First-principles data

CuCoInO<sub>4</sub> in P-1, no. 2 | r2SCAN+U | net moment per formula unit 0.00 μB
MnRh<sub>2</sub>H<sub>3</sub> in Cmmm, no. 65 | DFT (r2SCAN) | net moment per formula unit 0.00 μB
CdCoMnO<sub>4</sub> in Pmmn, no. 59 | PBE+U (remark: another spin order may be lower) | net moment per formula unit 6.00 μB
ScMoB4 in Immm | DFT (r2SCAN) | net moment per formula unit 0.00 μB
MgInVCl<sub>6</sub> in P312, no. 149 | DFT (r2SCAN) (remark: another spin order may be lower) | net moment per formula unit 2.00 μB
YCu<sub>4</sub>Co<sub>3</sub>O<sub>12</sub> in Im-3, no. 204 | r2SCAN+U | net moment per formula unit 0.00 μB
ZnBeGe2N4 in P-42m | r2SCANh | net moment per formula unit 0.00 μB
AgBi2SbO4(TeO3)2 in P-1 | hybrid DFT (HSE06) | net moment per formula unit 0.00 μB
Mn<sub>3</sub>Al<sub>2</sub>VO<sub>8</sub> in C2/m, no. 12 | PBE+U (remark: another spin order may be lower) | net moment per formula unit 4.00 μB
NiSbO<sub>2</sub> in C222<sub>1</sub>, no. 20 | DFT (PBEsol) (remark: other calculations of this phase find no net moment) | net moment per formula unit 1.05 μB
FeZrF<sub>7</sub> in P4/mbm, no. 127 | r2SCAN+U+rVV10 | net moment per formula unit 0.00 μB
Fe<sub>2</sub>RuAl<sub>3</sub> in P4/mmm, no. 123 | MGGAC (remark: other calculations of this phase find no net moment) | net moment per formula unit 3.57 μB
K<sub>2</sub>Y<sub>4</sub>Cu<sub>4</sub>Se<sub>9</sub> in C2/m, no. 12 | r2SCAN+rVV10 | net moment per formula unit 0.00 μB
HfTaN<sub>3</sub> in R3c, no. 161 | DFT (r2SCAN) | net moment per formula unit 0.00 μB
KFeF<sub>3</sub> in C2/m, no. 12 | DFT (r2SCAN) | net moment per formula unit 2.0 μB
CoNi<sub>4</sub>Zn<sub>2</sub>Si<sub>8</sub> in I-4m2, no. 119 | DFT (r2SCAN) | net moment per formula unit 0.00 μB
C14 TiMn<sub>2</sub> | AM05 | net moment per formula unit 0.00 μB
CoGa2O4 in Imma | r2SCAN+D3 (remark: in its own antiferromagnetic order) | net moment per formula unit 0.00 μB
β-Zn<sub>2</sub>V<sub>2</sub>O<sub>7</sub> | DFT (r2SCAN) | net moment per formula unit 0.00 μB
La<sub>2</sub>MnGa<sub>10</sub> in I4/mmm, no. 139 | DFT (r2SCAN) (remark: the magnetic order is undecided) | net moment per formula unit 2.75 μB
ScSi<sub>3</sub>N<sub>5</sub> in Pbca, no. 61 | DFT (r2SCAN) | net moment per formula unit 0.00 μB
Zr2Ni3Si4 in Cmce | DFT (PBE) | net moment per formula unit 0.00 μB
AlSe in R-3m, no. 166 | vdW-DF3-opt2 | net moment per formula unit 0.00 μB
Na2ZnSnO4 in Pc | DFT (PBE) | net moment per formula unit 0.00 μB